DFT results

Compound  Symmetry  Method  Remark  Total spin moment per formula unit [μB]
SrBi2O6  P-31m  r2SCAN+rVV10  -  0.00
Zn2ZrON2  P3m1  HSE06+D3  -  0.00
Fe9CoPd2  P4/mmm  AM05  another spin order may be lower  26.79
MgMnGe  P4/nmm  r2SCAN+rVV10  other calculations of this phase find no net moment  2.58
GaAlO3  Pna21  r2SCAN  -  0.00